We ran DD-r²SCANH on trigonal AlGaIn2P4 (No. 156) (at a pressure of 2 GPa) and found that its calculated VBM–CBM gap is 1.8 eV. In the lab, Al0.25Ga0.25In0.5P (alloy, F-43m) at ambient pressure shows a band gap of 2.25 eV (disordered alloy, at direct-indirect crossover composition). We ran r²SCAN+rVV10 on monoclinic CsI3KNa (No. 11) and found that its average net Bader charge per Cs atom is 0.83 e, its average net Bader charge per K atom is 0.82 e, its average net Bader charge per Na atom is 0.85 e and its average net Bader charge per I atom is -0.83 e. When Sb in place of Ge or Si at the interface of Si0.75Ge0.25 on Si(110) (1.19×10¹⁴ per cm²) is calculated with r²SCAN (remark: the alloy is an ordered stand-in), the energy change on moving the impurity from bulk silicon to the interface is -0.01 eV, the dopant energy at the interface relative to that in bulk Si0.75Ge0.25 is 0.00 eV and the partition energy ΔE_part (Si0.75Ge0.25 − Si) is -0.01 eV. When Sc2PtGa3 (P3m1) is calculated with r²SCAN, the reflectivity at 450 nm is 55 %, the reflectivity at 550 nm is 55 %, the reflectivity at 633 nm is 52 % and the reflectivity at 650 nm is 53 %. When orthorhombic Ag5LaMg7 (No. 44) is calculated with r²SCAN, the hyperbolic bandwidth is 0.00 eV and the average interband contribution to Im(ε) in the 800–2500 nm range is 52. We ran r²SCAN on rhombohedral PdPt2Sn4 (No. 166) and found that its intrinsic resistivity at 300 K is 12 uOhm cm. We ran r²SCAN-L on rhombohedral Hf3Nb3Sn2 (No. 155) (superlattice with 1/1 periodicity) and found that its density of electronic states g(E) within roughly 0.4 eV on either side of the Fermi level is 1.239 states/eV per atom. When the (100) surface of BaPtPdIn2 (P4/nmm) (9.5 Å film) is calculated with r²SCAN+SOC (remark: doubtful: the cells may differ in a second way, such as a distortion that only some of them made, so their differences needn't come from the stated change), the density of electronic states g(E) within roughly 0.2 eV on either side of the Fermi level is 0.492 states/eV per atom. When hexagonal CaGaPd2 (No. 194) (spin polarisation off) is calculated with r²SCAN, the cell volume per atom is 19 Å^3/atom. When amorphous Se0.56Sb0.39Ge0.05 is calculated with r²SCAN+rVV10 (remark: a learned potential made the glass; this method failed its lab check; its conductivities tend to be low), the Allen-Feldman thermal conductivity at 600 K is 0.167 W/m·K. We ran r²SCAN on Ti4Mo2Si3C3 (C2/c) and found that its EFG Vzz (Mo) is -3.10 ×10²¹ V/m², its (Vxx − Vyy)/Vzz at the Mo site is 0.22, its magnitude of CQ(Mo) is 1.65 MHz and its highest pure quadrupole resonance frequency of molybdenum is 0.491 MHz. We ran r²SCAN on the neutral aluminum vacancy in monoclinic Al2CuY (No. 12) (periodic cell with 36 atoms) and found that its avg. 1NN radial relaxation around the defect (+ outward, − inward) is -0.014 Å and its maximum change in position of a host atom is 0.150 Å. When orthorhombic InKO6Te2 (No. 62) is calculated with LDA, the formation energy is -1.6 eV/atom. When N on O's site in ScO2 (C2/m) (site 4i at 0.4 0 0.55) is calculated with r²SCAN with HSE06 band edges (remark: further charges may be stable), the ZPL of the conduction-band-to-defect transition (initial charge state 0) is 2.81 eV, the reorganisation energy λ for electron capture by a centre of charge 0 is 1.00 eV, the mean phonon energy Eph for capture of an electron by the 0 charge state is 85 meV, the lower limit on the Huang–Rhys factor for electron capture by a center of charge 0 is 11.7, the classical electron capture barrier for charge state 0 is 0.83 eV and the PL band maximum ħω_max for radiative capture of a CBM electron in charge state 0 is 1.82 eV. When orthorhombic F14K5V3 (No. 66) is calculated with r²SCAN+U, the average Bader volume of K is 19.4 Å³, the average Bader volume of V is 7.8 Å³ and the average Bader volume of F is 15.4 Å³. When C9H14GdN3O10 (P-1) is calculated with r²SCAN+rVV10, the effective density of states for holes at T = 300 K is 7.2e+20 cm^-3, the energy offset ΔE to the next same-spin valence band is 0.00 eV and the depth of the opposite-spin valence-band top below the VBM is 0.02 eV. We ran r²SCAN on triclinic Na5O13PSi2Ti2 (No. 2) and found that its splitting of the top two valence bands is 0.02 eV. When monoclinic F4K2O2W (No. 12) is calculated with PBEsol (remark: doubtful), the me* is 6.96 m₀. We ran HSE06 on orthorhombic Mg2S2SeZn (No. 36) (temperature: 300) and found that its lattice thermal conductivity along the most conductive direction at 300 K from the Boltzmann transport equation with HSE06 is 13.00 W/m·K, its isotropic average of κl at 300 K in the absence of isotopic disorder (HSE06 Boltzmann transport calculation) is 11.80 W/m·K, its 4ph share of the total scattering rate of heat-carrying phonons at 300 K (HSE06 phonon BTE) is 8.9 %, its thermal-conductivity-weighted median phonon mean free path at 300 K from HSE06 BTE calculations is 131.0 nm, its a-axis lattice thermal conductivity at 300 K (BTE, HSE06) is 10.48 W/m·K and its b-axis lattice thermal conductivity at 300 K (HSE06, phonon BTE) is 10.71 W/m·K. We ran r²SCAN+rVV10 on a film of I41/a SrZnF4(001) on Fdd2 TiP2S6(100) and found that its work of interfacial separation is 0.15 J/m^2, its closest atomic contact across the interface is 2.85 Å and its interfacial dipole is 0.27 eV. When orthorhombic Ag3La4Rh (No. 25) is calculated with PBEsol+DMFT, the largest long-lived d-shell local moment in the paramagnetic state is 0.005 μB, the largest instantaneous d-shell moment m_inst is 1.187 μB and the quasiparticle mass enhancement is 1.007. When hexagonal GeNTi2 (No. 194) is calculated with r²SCAN, the energy of the highest-frequency phonon mode is 72 meV. We ran r²SCAN on NpIr2 (Fd-3m) and found that its Drude plasma energy ħΩ_p is 3.60 eV, its rms electron group velocity at EF is 2.76 ×10⁵ m/s, its λ × ρ0 is 11.5 ×10⁻¹⁶ Ω m² and its degree of transport spin polarisation is 5 %. When orthorhombic AgClCs2Se (No. 36) is calculated with optB86b-vdW, the cell volume per atom is 34 Å^3/atom.